Calculated properties

ordered Mg₀.₅Cd₀.₅Te (space group No. 8), Li-for-Cd substitution, 2a position with (x, y, z) = (0.5, 0, 0.5) by hybrid DFT (HSE06) (remark: further charges may be stable) => transition level ε(+1/-1) measured from the VBM 0.17 eV, transition level ε(+1/-1) measured down from the CBM 2.22 eV
P63/mmc BN(0001) on I4/mmm Bi2O2Te(112) by r2SCAN+rVV10 with HSE06 band edges => valence-band offset (BN minus Bi₂O₂Te) -2.57 eV, conduction-band offset (BN minus Bi₂O₂Te) 2.74 eV
YCu₂Ga₂ (space group No. 129), (100) slab, film thickness 8.1 Å by r2SCAN+SOC (remark: doubtful) => electronic density of states near the Fermi level (within about 0.2 eV) 0.449 states/eV per atom
Zr₂VNi₄As₄ (space group No. 6) by DFT (r2SCAN) => number of 4s electrons per arsenic atom in filled states 1.6, occupied As 4s band centre relative to EF -12.19 eV, number of 4p electrons per arsenic atom in filled states 3.8, occupied As 4p band centre relative to EF -4.42 eV